Calculations on Eu3WO6Cl3 (#176) with r²SCAN yield an average volume of europium atoms by Bader partitioning of 14.9 Å³, an average volume of tungsten atoms by Bader partitioning of 8.9 Å³, an average volume of oxygen atoms by Bader partitioning of 11.6 Å³ and an average volume of chlorine atoms by Bader partitioning of 23.6 Å³.
Calculations on Ni2Ru4Pt3 (#12) with r²SCAN yield an average volume of nickel atoms by Bader partitioning of 10.2 Å³, an average volume of ruthenium atoms by Bader partitioning of 13.3 Å³ and an average volume of platinum atoms by Bader partitioning of 15.9 Å³.
With r²SCAN+rVV10, we obtain for YCuTe2 (#113) an average volume of yttrium atoms by Bader partitioning of 15.8 Å³, an average volume of copper atoms by Bader partitioning of 18.1 Å³ and an average volume of tellurium atoms by Bader partitioning of 39.2 Å³.
With r²SCAN+rVV10, we obtain for Rb3TlPu2Te6 (#12) an average volume of rubidium atoms by Bader partitioning of 30.3 Å³, an average volume of thallium atoms by Bader partitioning of 30.9 Å³, an average volume of plutonium atoms by Bader partitioning of 22.8 Å³ and an average volume of tellurium atoms by Bader partitioning of 49.6 Å³.
With r²SCAN+rVV10, we obtain for C12H20O4 (#4) an average volume of carbon atoms by Bader partitioning of 7.1 Å³, an average volume of hydrogen atoms by Bader partitioning of 6.1 Å³ and an average volume of oxygen atoms by Bader partitioning of 14.1 Å³.
With r²SCAN+rVV10, we obtain for CaGeBi (#63) an average volume of calcium atoms by Bader partitioning of 15.2 Å³, an average volume of germanium atoms by Bader partitioning of 29.4 Å³ and an average volume of bismuth atoms by Bader partitioning of 36.0 Å³.
Calculations on NbNiSn (P63/mmc) with r²SCAN yield an average volume of niobium atoms by Bader partitioning of 15.3 Å³, an average volume of nickel atoms by Bader partitioning of 14.2 Å³ and an average volume of tin atoms by Bader partitioning of 19.4 Å³.
With r²SCAN, we obtain for La3WN5 (I4/mcm) an average volume of lanthanum atoms by Bader partitioning of 18.9 Å³, an average volume of tungsten atoms by Bader partitioning of 11.6 Å³ and an average volume of nitrogen atoms by Bader partitioning of 14.8 Å³.
Calculations on Rb2NaMgF6 (#225) with r²SCAN yield an average volume of rubidium atoms by Bader partitioning of 23.7 Å³, an average volume of sodium atoms by Bader partitioning of 7.6 Å³, an average volume of magnesium atoms by Bader partitioning of 4.3 Å³ and an average volume of fluorine atoms by Bader partitioning of 15.3 Å³.
Calculations on RbKSiSeS2 (#12) with r²SCAN+rVV10 yield an average volume of rubidium atoms by Bader partitioning of 28.7 Å³, an average volume of potassium atoms by Bader partitioning of 21.9 Å³, an average volume of silicon atoms by Bader partitioning of 6.7 Å³, an average volume of selenium atoms by Bader partitioning of 43.2 Å³ and an average volume of sulfur atoms by Bader partitioning of 36.1 Å³.
With r²SCAN, we obtain for Fe3Ni2 (#123) an average volume of iron atoms by Bader partitioning of 11.1 Å³ and an average volume of nickel atoms by Bader partitioning of 11.6 Å³.
Calculations on Rb3CeF6 (#14) with r²SCAN+U yield an average volume of rubidium atoms by Bader partitioning of 27.1 Å³, an average volume of cerium atoms by Bader partitioning of 18.5 Å³ and an average volume of fluorine atoms by Bader partitioning of 19.2 Å³.
Calculations on MgF2 (magnesium fluoride) (#74) with r²SCAN yield an average volume of magnesium atoms by Bader partitioning of 4.9 Å³ and an average volume of fluorine atoms by Bader partitioning of 18.4 Å³.
With r²SCAN, we obtain for V3Fe2 (P4/mmm) an average volume of vanadium atoms by Bader partitioning of 11.4 Å³ and an average volume of iron atoms by Bader partitioning of 14.7 Å³.
With r²SCAN, we obtain for Y2RhPd (#225) an average volume of yttrium atoms by Bader partitioning of 15.0 Å³, an average volume of rhodium atoms by Bader partitioning of 27.2 Å³ and an average volume of palladium atoms by Bader partitioning of 25.4 Å³.
With r²SCAN, we obtain for PdPtZn (#8) an average volume of palladium atoms by Bader partitioning of 15.4 Å³, an average volume of platinum atoms by Bader partitioning of 17.5 Å³ and an average volume of zinc atoms by Bader partitioning of 10.4 Å³.
Calculations on Ca2Ag2F7 (#12) with r²SCAN yield an average volume of silver atoms by Bader partitioning of 19.4 Å³, an average volume of calcium atoms by Bader partitioning of 11.5 Å³ and an average volume of fluorine atoms by Bader partitioning of 14.5 Å³.
With r²SCAN+rVV10, we obtain for CsKZrSe3 (#15) an average volume of cesium atoms by Bader partitioning of 41.2 Å³, an average volume of potassium atoms by Bader partitioning of 22.3 Å³, an average volume of zirconium atoms by Bader partitioning of 15.1 Å³ and an average volume of selenium atoms by Bader partitioning of 42.7 Å³.
With r²SCAN, we obtain for CaIr2Al2 (#127) an average volume of calcium atoms by Bader partitioning of 12.1 Å³, an average volume of iridium atoms by Bader partitioning of 28.2 Å³ and an average volume of aluminum atoms by Bader partitioning of 5.9 Å³.
With r²SCAN, we obtain for Hf10AgSb5 (#97) an average volume of hafnium atoms by Bader partitioning of 17.4 Å³, an average volume of silver atoms by Bader partitioning of 22.7 Å³ and an average volume of antimony atoms by Bader partitioning of 28.4 Å³.
With r²SCAN, we obtain for Bi2AmO4I (#123) an average volume of bismuth atoms by Bader partitioning of 20.7 Å³, an average volume of americium atoms by Bader partitioning of 17.1 Å³, an average volume of oxygen atoms by Bader partitioning of 13.4 Å³ and an average volume of iodine atoms by Bader partitioning of 40.7 Å³.
Calculations on Hf2ZrAuN (#123) with r²SCAN yield an average volume of hafnium atoms by Bader partitioning of 14.8 Å³, an average volume of zirconium atoms by Bader partitioning of 14.3 Å³, an average volume of gold atoms by Bader partitioning of 30.1 Å³ and an average volume of nitrogen atoms by Bader partitioning of 11.6 Å³.
Calculations on Tl2GeF7 (#1) with r²SCAN yield an average volume of thallium atoms by Bader partitioning of 27.7 Å³, an average volume of germanium atoms by Bader partitioning of 5.5 Å³ and an average volume of fluorine atoms by Bader partitioning of 15.4 Å³.
With r²SCAN, we obtain for Y2Cu2In3 (#12) an average volume of yttrium atoms by Bader partitioning of 17.3 Å³, an average volume of copper atoms by Bader partitioning of 19.7 Å³ and an average volume of indium atoms by Bader partitioning of 25.2 Å³.